Computed values

Compound	Symmetry	Theory	Result
B2 Pt3	R3̄c	PET-OMAD-S (machine-learned potential)	conventional cell volume (hexagonal axes) 362.8 Å³; number of atoms in the cell 30
Ca2 H6 Os1	Fm3̄m	r²SCAN+SOC	conventional cell volume 376.7 Å³; number of atoms in the cell 36